Calculated properties

formula; symmetry; case; theory; remark; result
Hg5 S6 Zn1; Pm, No. 6; -; r²SCAN; doubtful: it includes the strain energy of another functional's geometry; ΔHf -0.3 eV per atom
ordered Cd0.25Hg0.75S0.25Te0.75; Pmm2, No. 25; uniaxial [100] strain of +0.75%; PET-OMAD-S (machine-learned potential); -; lowest Γ-point phonon frequency excluding acoustic modes (imaginary reported as negative) 17.60 cm^-1
ScInN2; P3m1; -1% biaxial strain in the (0001) plane; GGA-PBE; -; volume 15 Å³ per atom
Al2 Ir1 Rh2 Zn1; P-3m1, No. 164; -; r²SCAN; -; "minimum over directions of the r2SCAN phonon-limited resistivity ρ at 300 K 2.57 μΩ cm; maximum-to-minimum directional resistivity ratio from the r²SCAN functional 1.57; electrical resistivity due to phonon scattering at 77 K, calculated with Ziman's formula and the r2SCAN functional 0.38 μΩ cm; r2SCAN phonon-limited TCR at 300 K 0.38 % per K; electron momentum relaxation time at 300 K (Drude model) 58.0 fs; Drude plasma frequency calculated with r2SCAN 5.36 eV"
Al2 Ga1 N3; I4/mmm, No. 139; -; GGA-PBEsol; without LO-TO splitting; maximum zone-center phonon frequency (no LO-TO splitting) 708 cm^-1
Al1 O8 Re1 W1; P2/m, No. 10; -; r²SCAN; -; ΔHf -2.3 eV per atom
Pd2CdIn3; Pmma; -; a learned potential, at 300 K with vibrations, on a structure that the potential relaxed and DFT didn't; -; vibrationally corrected equilibrium volume at 300 K (machine learning interatomic potential) 21.35 Å³ per atom
Al1 Ru2 Ta1; P4/mmm, No. 123; -; MACE-MPA-0 (machine-learned potential); -; lowest Γ-point phonon frequency excluding acoustic modes (imaginary reported as negative) 136.3 cm^-1